First-principles data

With HSE06, we obtain for a Cu antisite on the La site in La3CuGeSe7 [P6_3] a (2-/-) defect level above the top of the valence band of 0.81 eV and a (2-/-) defect level below the bottom of the conduction band of 1.34 eV.
With r2SCAN with HSE06 band edges, we obtain for interstitial Ta in wurtzite GaN [P63mc] a (2+/3+) defect level above the top of the valence band of 2.35 eV and a (2+/3+) defect level below the bottom of the conduction band of 0.85 eV.
Calculations on a Cl atom occupying an O lattice site in aragonite-type SrCO3 (site 4c at 0.1 0.25 0.59) with HSE06 (remark: further charges may be stable) yield a (-/+) defect level above the top of the valence band of 3.44 eV and a (-/+) defect level below the bottom of the conduction band of 3.01 eV.
Calculations on a N atom occupying a Se lattice site in Ag2In2TeSe3 [C2] (site 2b at 0 0.76 0.5) with HSE06 yield an acceptor ionization energy (-/0) of 0.05 eV and a (-/0) defect level below the bottom of the conduction band of 0.88 eV.
With HSE06, we obtain for a La atom occupying a Ba lattice site in Ba3SnTeS4 [Cmcm] (site 4c at 0 0.05 0.25) a (-/+) defect level above the top of the valence band of 1.77 eV and a (-/+) defect level below the bottom of the conduction band of 0.99 eV.
Calculations on interstitial H in GeSi2O6 [C2/c] with DD-RSH-CAM yield a (-/+) defect level above the top of the valence band of 6.76 eV and a (-/+) defect level below the bottom of the conduction band of 3.08 eV.
Calculations on the H interstitial in LiGeBO4 [I-4] with r2SCAN with HSE06 band edges yield a (-/+) defect level above the top of the valence band of 4.72 eV and a (-/+) defect level below the bottom of the conduction band of 2.07 eV.
With HSE06, we obtain for interstitial P in β-Si3N4 [P63/m] (remark: further charges may be stable) an acceptor ionization energy (-/0) of 3.12 eV, a (-/0) defect level below the bottom of the conduction band of 2.65 eV, a (3-/-) defect level above the top of the valence band of 4.35 eV and a (3-/-) defect level below the bottom of the conduction band of 1.42 eV.
Calculations on a Mn atom occupying an Y lattice site in Y2(CN2)3 [R-3c] with r2SCAN with HSE06 band edges yield an acceptor ionization energy (-/0) of 2.02 eV and a (-/0) defect level below the bottom of the conduction band of 3.21 eV.
With r2SCAN+rVV10 with HSE06 band edges, we obtain for a Ge antisite on the Si site in GeSiS3 [P2_1/c] a (2-/0) defect level above the top of the valence band of 1.99 eV and a (2-/0) defect level below the bottom of the conduction band of 0.90 eV.
With r2SCAN with HSE06 band edges, we obtain for an Al atom occupying a Si lattice site in ZrSiO4 [I4_1/amd] (remark: further charges may be stable) an acceptor ionization energy (-/0) of 1.03 eV and a (-/0) defect level below the bottom of the conduction band of 5.42 eV.
Calculations on a Zr atom occupying a Dy lattice site in DyBi2O4I [P4/mmm] with HSE06 (remark: 4f levels left out) yield a (0/+) defect level above the top of the valence band of 2.17 eV and a donor ionization energy (0/+) of 0.00 eV.
Calculations on a W atom occupying a Nb lattice site in indium niobium oxide (InNbO4) [C2/m] with r2SCAN with HSE06 band edges (remark: further charges may be stable) yield a (0/+) defect level above the top of the valence band of 3.98 eV.
Calculations on the H interstitial in La3SbS6 [Cmc2_1] with r2SCAN+rVV10 with HSE06 band edges (remark: further charges may be stable) yield a (-/+) defect level above the top of the valence band of 0.72 eV and a (-/+) defect level below the bottom of the conduction band of 1.26 eV.
With HSE06, we obtain for a F antisite on the N site in Ba3NF3 [P2_1/m] (remark: further charges may be stable) a (+/2+) defect level above the top of the valence band of 1.92 eV and a (+/2+) defect level below the bottom of the conduction band of 0.35 eV.
With r2SCAN with HSE06 band edges, we obtain for a N atom occupying a Se lattice site in thulium silver selenide (TmAgSe2) [P2_12_12_1] (site 4a at 0.23 0.98 0.53) (remark: 4f levels left out) an acceptor ionization energy (-/0) of 0.03 eV and a (-/0) defect level below the bottom of the conduction band of 2.02 eV.